With r²SCAN+rVV10, we obtain for LaP(100) (Fm-3m) on an AgAlSe2(101) (I-42d) substrate a work of separation of 0.949 J/m², a shortest distance across of 2.40 Å and an interface dipole of -1.50 eV.

Calculations on Sr2SSe (space group No. 166) with AM05 yield a volume of 28.5 Å³ per atom.

With r²SCAN+rVV10, we obtain for C7H8BNO2 (space group No. 19) a shear modulus of 9.6 GPa, a Young's modulus of 24.4 GPa, a Poisson ratio of 0.27, a density of 1.47 g/cm³, a hydrostatic bulk modulus of 17.4 GPa and a universal anisotropy index of 0.80.

With r2SCAN meta-GGA, we obtain for SnZnNd (space group No. 194) a reflectance (450 nm) of 50 %, a reflectance (550 nm) of 47 %, a reflectance (633 nm) of 53 % and a reflectance (650 nm) of 55 %.

Calculations on Co4WAl5 (space group No. 123) with DFT (PBEsol) (remark: without LO-TO splitting) yield a highest zone-center phonon frequency of 408 cm⁻¹.

Calculations on the 193Ir Mössbauer resonance in Ir3VZr2 (space group No. 194) with r2SCAN meta-GGA yield an isomer shift against Ir metal (Ir) of 1.37 mm/s.

Calculations on Au4Pt2La3 (space group No. 12) with r2SCAN meta-GGA yield a permittivity at 633 nm (ε1) of 0.08 and a permittivity at 633 nm (ε2) of 10.

With HSE06 + SOC, we obtain for mobile electrons in TlC3H2Se (space group No. 2) a Seebeck coefficient at 300 K (doping 1e+18 per cm³) of -443 μV/K, a Seebeck coefficient at 300 K (doping 1e+19 per cm³) of -253 μV/K, a Seebeck coefficient at 300 K (doping 1e+20 per cm³) of -116 μV/K and a Seebeck coefficient at 300 K (doping 1e+21 per cm³) of -57 μV/K.

Calculations on Ho on Zn's site in ZnSe2O5 (space group Pbcn) (in equilibrium with the phases into which the crystal would decompose) with r²SCAN with HSE06 band edges (remark: further charges may be stable) yield a formation energy with Fermi level in mid gap of 1.25 eV.

Calculations on C3H7O8Yb (space group No. 2) with r²SCAN+rVV10 shifted to the HSE06 gap yield an onset of direct absorption at 1 per μm of 4.80 eV, a calculated onset above band gap of 0.02 eV, a direct absorption at 589 nm of 0.00 per μm and an efficiency of an ideal solar cell 0.5 μm thick by direct absorption of 0.0 %.

With optB88-vdW, we obtain for SrClBr (space group No. 166) (in the BaClBr lattice) (remark: without LO-TO splitting) a highest zone-center phonon frequency of 153 cm⁻¹.

With r²SCAN+U, we obtain for FeZnRb5CsO5 (space group No. 8) a mean electron effective mass of 0.47 electron masses.

Calculations on Na4(SeO4)2·3H2O (space group Fdd2) with r2SCAN meta-GGA yield an elastic constant (C11) of 70.5 GPa, an elastic constant (C12) of 24.7 GPa, an elastic constant (C13) of 27.2 GPa, an elastic constant (C22) of 47.1 GPa, an elastic constant (C23) of 21.3 GPa and an elastic constant (C33) of 49.5 GPa.

With HSE06 hybrid DFT, we obtain for Co2Sr5N4 (space group No. 130) a calculated band gap of 1.39 eV.

With r2SCAN meta-GGA, we obtain for Rh2RuCr (space group No. 25) a bulk modulus of 248 GPa.

Calculations on Sc2O3(110) with a Rh(001) overlayer with r²SCAN+rVV10 yield a spacing of 1.97 Å.

With r²SCAN+rVV10, we obtain for CdBr2(0001) (P63mc) [4H polytype] on a KCl(110) (Fm-3m) substrate a work of separation of 0.16 J/m², a shortest distance across of 3.37 Å and an interface dipole of -0.08 eV.

With r2SCAN meta-GGA, we obtain for PbCdSeTe (space group No. 156) a formation energy of -0.49 eV per atom.

Calculations on PdSr3As4 (space group No. 71) with r²SCAN+rVV10 yield a permittivity at 633 nm (ε1) of 8.2 and a permittivity at 633 nm (ε2) of 6.7.

With r²SCAN+rVV10 shifted to the HSE06 gap, we obtain for UCs4Se5 (space group No. 79) a calculated onset above band gap of 0.26 eV, an onset of direct absorption at 10 per μm of 2.09 eV, a direct absorption at 589 nm of 12 per μm and an efficiency of an ideal solar cell 0.5 μm thick by direct absorption of 15.8 %.

Calculations on Se-site F (F_Se) in AlInAg2Se4 (space group No. 82) (in the growth regime where the defect forms most readily) with r²SCAN+rVV10 with HSE06 band edges yield a formation energy with Fermi level at valence band top (charge +1) of 1.02 eV and a formation energy with Fermi level at valence band top (charge -1) of 3.04 eV.

Calculations on Ti4Am3YO12 (space group No. 1) with HSE06 hybrid DFT yield a calculated least direct gap of 0.21 eV.

With vdW-DF2, we obtain for GaTlSeTe (space group No. 160) a formation energy of -0.24 eV per atom.

Calculations on GaInS2 (space group No. 140) with r2SCAN meta-GGA yield a formation energy of -0.72 eV per atom.

With r²SCAN+rVV10, we obtain for YAlO3(100) with a Pd(111) overlayer a spacing of 1.95 Å.

With r2SCAN meta-GGA, we obtain for SnIrNi2 (space group No. 123) an absorption of a small sphere in water (400 to 700 nm) of 15 μm²/μm³ and an absorption of a small sphere in water (700 to 1350 nm) of 3.9 μm²/μm³.

Calculations on GeSbTeSe glass (atomic ratio Ge:Sb:Te:Se = 44:14:13:29) with r²SCAN+rVV10 (remark: a learned potential made the glass; this method failed its lab check; its conductivities tend to be low) yield a Allen-Feldman thermal conductivity at 300 K of 0.181 W/(m K) and a thermal diffusivity at 300 K of 0.129 mm²/s.

With r2SCAN meta-GGA, we obtain for Co12NdB6 (space group No. 166) a states at the Fermi level per eV per atom of its element (Nd 5d) of 0.30, a states at the Fermi level per eV per atom of its element (Co 3d) of 0.69 and a states at the Fermi level per eV per atom of its element (B 2p) of 0.16.

Calculations on Ru2K4OF10 (space group No. 139) with r2SCAN meta-GGA yield a net magnetic moment of 0.00 μB per atom.

Calculations on CdBeGe2P4 (space group No. 82) with strained cells' stresses (r²SCAN) yield a longitudinal modulus, as AMSET was given it of 150 GPa.

Calculations on BaGd2S4 (space group Pnma) with HSE06 hybrid DFT yield a calculated least direct gap of 2.67 eV and a calculated band gap with spin-orbit coupling of 2.65 eV.

Calculations on AlCuRh2 (space group No. 225) with r2SCAN meta-GGA yield an electrons per atom (filled shells, Rh 4d) of 8.5, a band centre from the Fermi level (filled shells, Rh 4d) of -2.41 eV, an electrons per atom (filled shells, Cu 3d) of 9.7, a band centre from the Fermi level (filled shells, Cu 3d) of -2.43 eV, an electrons per atom (filled shells, Al 3p) of 2.1 and a band centre from the Fermi level (filled shells, Al 3p) of -3.67 eV.